LDA run on BeTaSi (P63/mmc, No. 194) (remark: without LO-TO splitting) finished: highest-frequency Γ mode without LO–TO splitting = 734 cm^-1
r2SCAN run on Be2SiS4 (I-4, No. 82) finished: conduction-band effective mass = 0.40 m0